| formula | space group | system | theory | result |
|---|---|---|---|---|
| CaPb₄Te₅ | No. 87 | temperature: 600, bands: hse06, carriers: holes, doping: 19 | AMSET without the carriers' screening of phonons (r2SCAN's bands fitted to HSE06's, with spin-orbit coupling) | Seebeck coefficient calculated with AMSET at 600 K and a hole concentration of 10¹⁹ cm⁻³ 388 μV/K; p-type PF_max (AMSET, 600 K) 24.7 μW/(cm K²); p-type PF_max (AMSET, best axis, 600 K) 25.1 μW/(cm K²); AMSET peak σS² along the most favorable axis divided by σS² along the least favorable axis at equal p-type doping and 600 K 1.1; peak p-type ZT at 600 K with an assumed lattice thermal conductivity 0.97 |
| SrAuZn | No. 12 | - | r2SCAN | imaginary dielectric function ε2 (interband only) at 0.5 eV 74; imaginary dielectric function ε2 (interband only) at 0.75 eV 43; imaginary dielectric function ε2 (interband only) at 1 eV 22; imaginary dielectric function ε2 (interband only) at 1.25 eV 13; imaginary dielectric function ε2 (interband only) at 1.5 eV 14; imaginary dielectric function ε2 (interband only) at 2 eV 15 |